Values from experiment

compound & method & unit cell volume [Å³] \\
\hline
Cs2HfI6 (K2PtCl6 type, Fm-3m, Z = 4) & experiment & 1565 \\